D022 VNi₃
functional: PET-OMat-S (machine-learned potential)
unit cell volume (8 atoms): 89.33 Å³

Rh (rhodium) in #160
functional: r2SCAN
unit cell volume (hexagonal axes): 2416 Å³
number of atoms in the cell: 171